ordered Ga2Sb0.5P1.5As in Cm was studied in GGA-PBEsol, where its unit cell volume equals 454.1 Å³, its number of atoms in the cell equals 20 and its volume per atom equals 22.71 Å³.